Within PET-OMAD-S (machine-learned potential), tetragonal Hg1 K2 Sn1 Te4 (I-42m) is found to have an atomic volume of 32.9 Å3/atom.